{"formula": "Ta3C2", "sg": "R-3m", "xc": "r2SCAN+rVV10", "magnetization M [μ_B/atom]": 0.0}